compound  space group  case  method  remark  result
LaSeF  P63/mmc  interstitial F  HSE06  -  E(+1/−1) - E_VBM 0.88 eV; E_CBM - E(+1/−1) 1.75 eV
amorphous Hf2Si2N2O5  -  osmium atom occupying a hafnium site, ⟨…⟩ over sites  HSE06  this method failed its lab check in oxides; a learned potential made the glass  E(−1/−2) - E_VBM 3.06 eV; E_CBM - E(−1/−2) 1.32 eV; E(+2/0) - E_VBM 1.50 eV; E_CBM - E(+2/0) 2.88 eV; E(0/−2) - E_VBM 2.78 eV; E_CBM - E(0/−2) 1.60 eV
NASICON-type SrZr4P6O24  -  hydrogen interstitial defect  HSE06  -  E(+1/−1) - E_VBM 4.74 eV; E_CBM - E(+1/−1) 1.68 eV
Tl2GeSe3  P-1, No. 2  lead atom occupying a thallium lattice site, 2i position, fractional coordinates 0.25, 0.18, 0.89  HSE06  -  E(+1/−1) - E_VBM 1.31 eV; E_CBM - E(+1/−1) 0.29 eV
baghdadite (ZrCa3Si2O9)  -  missing oxygen atom, site multiplicity 4, Wyckoff letter e, coordinates 0.34 0.61 0.02  DD-RSH-CAM  -  E(+2/+1) - E_VBM 5.24 eV; E_CBM - E(+2/+1) 3.11 eV; E(+1/0) - E_VBM 6.03 eV; E_CBM - E(+1/0) 2.32 eV; E(0/−1) - E_VBM 7.05 eV; E_CBM - E(0/−1) 1.30 eV
Tb2SiCl2  P-3m1  Cl on Si's site  r2SCAN+rVV10 with HSE06 band edges  further charges may be stable; Its formation energy is below zero at every Fermi level, so either the crystal takes up this defect in bulk, or a competing phase that would limit it isn't listed; 4f levels left out  E(+3/+2) - E_VBM 0.11 eV; E_CBM - E(+3/+2) 0.08 eV; E(+2/+1) - E_VBM 0.15 eV; E_CBM - E(+2/+1) 0.03 eV; E(+1/0) - E_VBM 0.18 eV; E_CBM - E(+1/0) 0.01 eV
cristobalite-type BPO4  I-4  Cl on O's site  DD-RSH-CAM  -  E(+1/−1) - E_VBM 7.55 eV; E_CBM - E(+1/−1) 4.87 eV
beta-gallium oxide  C2/m, No. 12  carbon–hafnium defect pair (C_O–Hf_Ga)  r²SCAN  -  E(+1/−1) - E_VBM 2.33 eV
Ga2MgBa2P4  C2/m, No. 12  potassium atom occupying a barium lattice site  r2SCAN with HSE06 band edges  Its formation energy is below zero at every Fermi level, so either the crystal takes up this defect in bulk, or a competing phase that would limit it isn't listed  E(+1/−1) - E_VBM 0.57 eV; E_CBM - E(+1/−1) 0.34 eV
m-hafnium oxide  -  magnesium atom occupying a hafnium lattice site  HSE06  -  E(+1/0) - E_VBM 0.83 eV; E_CBM - E(+1/0) 4.88 eV; E(0/−2) - E_VBM 1.26 eV; E_CBM - E(0/−2) 4.46 eV
titanium pyroarsenate (TiAs2O7)  C2/c, No. 15  vanadium atom occupying a titanium lattice site  r2SCAN with HSE06 band edges  -  E(+1/0) - E_VBM 2.25 eV; E_CBM - E(+1/0) 2.34 eV; E(0/−1) - E_VBM 3.30 eV; E_CBM - E(0/−1) 1.28 eV; E(−1/−3) - E_VBM 4.48 eV; E_CBM - E(−1/−3) 0.10 eV
quartz (silica)  P3221, No. 154  zirconium–copper defect pair (Zr_Si–Cu_i)  r²SCAN  the host may rearrange around Zr_Si–Cu_i(-1)  E(+1/−1) - E_VBM 4.64 eV
InBiS3  P21/m, No. 11  missing indium atom  HSE06  further charges may be stable  E(+3/+1) - E_VBM 0.46 eV; E_CBM - E(+3/+1) 1.51 eV; E(+1/−3) - E_VBM 1.03 eV; E_CBM - E(+1/−3) 0.94 eV
BaAs2O6  C2/c, No. 15  potassium atom occupying a barium lattice site  DD-RSH-CAM  further charges may be stable  E(0/−1) - E_VBM 2.20 eV; E_CBM - E(0/−1) 4.95 eV
Ga4GeSb2Te  I-42m, No. 121  antimony antisite on the germanium site  DD-RSH-CAM  -  E(+1/0) - E_VBM 0.92 eV; E_CBM - E(+1/0) 0.00 eV
Ba2Sc2B4O11  C2/c, No. 15  oxygen interstitial  HSE06  further charges may be stable  E(0/−2) - E_VBM 2.38 eV; E_CBM - E(0/−2) 2.94 eV
BaGa2Se4  Cccm  Se on Ga's site  DD-RSH-CAM  -  E(+3/+1) - E_VBM 0.46 eV; E_CBM - E(+3/+1) 2.98 eV; E(+1/0) - E_VBM 1.42 eV; E_CBM - E(+1/0) 2.03 eV; E(0/−1) - E_VBM 1.81 eV; E_CBM - E(0/−1) 1.63 eV
amorphous Al2HfO5  -  cobalt atom occupying an aluminum site, ⟨…⟩ over sites  r²SCAN  the same calculation in HSE06 failed its lab check; a learned potential made the glass  E(+1/0) - E_VBM 0.39 eV; E(0/−1) - E_VBM 1.99 eV; E(−1/−2) - E_VBM 4.15 eV
wurtzite ZnO  P63mc  Na on Zn's site next to a vacancy of Zn  r²SCAN  -  E(−2/−3) - E_VBM 0.95 eV
InBiBa2S5  Cmc21, No. 36  magnesium atom occupying an indium lattice site  r2SCAN+rVV10 with HSE06 band edges  further charges may be stable  E(+1/−1) - E_VBM 0.49 eV; E_CBM - E(+1/−1) 1.79 eV
K4(H2P2O7)2·H2O  C2/c, No. 15  chlorine atom occupying an oxygen lattice site, site multiplicity 4, Wyckoff letter e, coordinates 0 0.5 0.25  HSE06  -  E(+1/−1) - E_VBM 4.28 eV; E_CBM - E(+1/−1) 2.83 eV
WMg3N4  Pmn21, No. 31  nitrogen interstitial  DD-RSH-CAM  further charges may be stable  E(0/−1) - E_VBM 3.58 eV; E_CBM - E(0/−1) 1.99 eV; E(−1/−3) - E_VBM 4.76 eV; E_CBM - E(−1/−3) 0.81 eV
ScBaRbSi3O9  P21/c, No. 14  missing barium atom  r2SCAN with HSE06 band edges  further charges may be stable  E(−1/−2) - E_VBM 2.04 eV; E_CBM - E(−1/−2) 4.46 eV
SrIn2S4  Fddd  Sr vacancy, site 8b at 0.12 0.12 0.62  HSE06  further charges may be stable  E(+2/0) - E_VBM 0.79 eV; E_CBM - E(+2/0) 2.42 eV; E(0/−2) - E_VBM 1.24 eV; E_CBM - E(0/−2) 1.98 eV
Al4B6O15  R3  interstitial H  r2SCAN with HSE06 band edges  -  E(+1/−1) - E_VBM 3.92 eV; E_CBM - E(+1/−1) 3.84 eV
magnesium germanium nitride (MgGeN2)  I-42d, No. 122  missing germanium atom  HSE06  -  E(+4/+3) - E_VBM 0.44 eV; E_CBM - E(+4/+3) 3.52 eV; E(+3/+2) - E_VBM 0.76 eV; E_CBM - E(+3/+2) 3.20 eV; E(+2/+1) - E_VBM 1.35 eV; E_CBM - E(+2/+1) 2.61 eV
antiperovskite K3OI  -  missing iodine atom  HSE06  -  E(+1/0) - E_VBM 1.13 eV; E_CBM - E(+1/0) 1.24 eV; E(0/−1) - E_VBM 2.12 eV; E_CBM - E(0/−1) 0.25 eV
diamond cubic Si  Fd-3m  N on Si's site next to interstitial C  HSE06  -  E(+1/0) - E_VBM 0.43 eV; E_CBM - E(+1/0) 0.71 eV; E(0/−1) - E_VBM 0.98 eV; E_CBM - E(0/−1) 0.16 eV
potassium metatitanate (K2TiO3)  Cmcm, No. 63  chlorine atom occupying an oxygen lattice site, Wyckoff 4c, x = 0, y = 0.84, z = 0.25  r2SCAN with HSE06 band edges  -  E(+1/0) - E_VBM 3.79 eV; E_CBM - E(+1/0) 1.40 eV; E(0/−1) - E_VBM 5.11 eV; E_CBM - E(0/−1) 0.08 eV
chalcopyrite CuAlS2  I-42d  Gd on Cu's site  r2SCAN with HSE06 band edges  4f levels left out  E(0/−1) - E_VBM 2.84 eV; E(−1/−2) - E_VBM 3.09 eV
Mg2SiO4  Cmc21  Si on Mg's site, site 4a at 0 0.36 0.17  DD-RSH-CAM  further charges may be stable  E(+2/0) - E_VBM 6.55 eV; E_CBM - E(+2/0) 2.16 eV
Ga2InN3  Cmc21, No. 36  nitrogen interstitial  HSE06  -  E(+2/+1) - E_VBM 0.39 eV; E_CBM - E(+2/+1) 1.78 eV; E(+1/0) - E_VBM 1.70 eV; E_CBM - E(+1/0) 0.46 eV